According to r2SCAN+rVV10, La6SeBr8 (R-3) has an avg. Bader vol. (La) of 24.6 Å3, an avg. Bader vol. (Se) of 31.7 Å3 and an avg. Bader vol. (Br) of 36.4 Å3.
According to r2SCAN meta-GGA, Ga2ZnAuSr (I-4m2) has an avg. Bader vol. (Sr) of 19.0 Å3, an avg. Bader vol. (Au) of 26.6 Å3, an avg. Bader vol. (Zn) of 18.1 Å3 and an avg. Bader vol. (Ga) of 20.2 Å3.
According to r2SCAN+rVV10, MnTe (F-43m) has an avg. Bader vol. (Mn) of 17.1 Å3 and an avg. Bader vol. (Te) of 44.6 Å3.
At the r2SCAN+rVV10 level, In2Li2SiSe6 (Cc) shows an avg. Bader vol. (Li) of 4.1 Å3, an avg. Bader vol. (In) of 19.8 Å3, an avg. Bader vol. (Si) of 7.6 Å3 and an avg. Bader vol. (Se) of 36.9 Å3.
According to r2SCAN meta-GGA, Zn2Mg4La (Cmmm) has an avg. Bader vol. (La) of 26.2 Å3, an avg. Bader vol. (Mg) of 14.5 Å3 and an avg. Bader vol. (Zn) of 37.5 Å3.
According to r2SCAN+rVV10, NaZn2GaCl6 (C2/c) has an avg. Bader vol. (Na) of 9.4 Å3, an avg. Bader vol. (Zn) of 12.8 Å3, an avg. Bader vol. (Ga) of 23.0 Å3 and an avg. Bader vol. (Cl) of 33.0 Å3.
According to r2SCAN meta-GGA, Pd14CrGe (P4/mmm) has an avg. Bader vol. (Cr) of 10.5 Å3, an avg. Bader vol. (Pd) of 15.2 Å3 and an avg. Bader vol. (Ge) of 13.2 Å3.
At the r2SCAN meta-GGA level, Rh2WTi3 (P4/mmm) shows an avg. Bader vol. (Ti) of 9.6 Å3, an avg. Bader vol. (W) of 21.1 Å3 and an avg. Bader vol. (Rh) of 20.3 Å3.
According to r2SCAN meta-GGA, PtWZr2 (P4/mmm) has an avg. Bader vol. (Zr) of 13.7 Å3, an avg. Bader vol. (W) of 22.9 Å3 and an avg. Bader vol. (Pt) of 24.0 Å3.
According to r2SCAN meta-GGA, Pd2CuAu (R-3m) has an avg. Bader vol. (Pd) of 15.5 Å3, an avg. Bader vol. (Cu) of 11.7 Å3 and an avg. Bader vol. (Au) of 16.7 Å3.
According to r2SCAN meta-GGA, AuPd4Ba2Ge3 (P-4m2) has an avg. Bader vol. (Ba) of 24.3 Å3, an avg. Bader vol. (Pd) of 21.2 Å3, an avg. Bader vol. (Au) of 23.0 Å3 and an avg. Bader vol. (Ge) of 19.2 Å3.
According to r2SCAN meta-GGA, Al2GaPd2 (P-3m1) has an avg. Bader vol. (Pd) of 24.8 Å3, an avg. Bader vol. (Ga) of 13.8 Å3 and an avg. Bader vol. (Al) of 8.2 Å3.
According to r2SCAN meta-GGA, BaZrF6 (R-3) has an avg. Bader vol. (Ba) of 23.4 Å3, an avg. Bader vol. (Zr) of 9.8 Å3 and an avg. Bader vol. (F) of 14.3 Å3.
According to r2SCAN meta-GGA, Tl3Al7S12 (P21) has an avg. Bader vol. (Tl) of 34.0 Å3, an avg. Bader vol. (Al) of 5.2 Å3 and an avg. Bader vol. (S) of 33.9 Å3.
At the r2SCAN meta-GGA level, Sb2P3O12 (R-3) shows an avg. Bader vol. (Sb) of 10.3 Å3, an avg. Bader vol. (P) of 2.8 Å3 and an avg. Bader vol. (O) of 16.1 Å3.
At the r2SCAN meta-GGA level, AuCa2Ge3 (Fmmm) shows an avg. Bader vol. (Ca) of 14.6 Å3, an avg. Bader vol. (Au) of 29.8 Å3 and an avg. Bader vol. (Ge) of 25.6 Å3.